Crystal  Symmetry  Functional  Magnetic hardness parameter  Bound on the energy product [kJ/m³]  Spin magnetisation [T]
FeNi5Pt6  Immm  r2SCAN + SOC  1.83  109  0.74